Calculated properties

At the rSCAN level, Nb2CdC (P6_3/mmc) shows a unit cell volume (8 atoms) of 126.0 Å³ and a volume per atom of 15.75 Å³.
At the r²SCAN level, SrCuScSe3 (Cmcm) shows a unit cell volume (Z = 4) of 545.8 Å³.
At the HSE level, Li2Tl2STe3 (C2) shows a unit cell volume of 498.1 Å³ and a number of atoms in the cell of 16.
According to r²SCAN, CoCuAl2 (Cmme) has a unit cell volume (Z = 4) of 194.2 Å³.